Simulation summary

We ran PET-OMAD-S (machine-learned potential) on Mg₆Ga₃Si₂Ge (C2) (ε_biax = -2.4% in the (001) plane) and found that its lowest optical phonon frequency at Γ (imaginary shown as negative) is 67.67 cm^-1.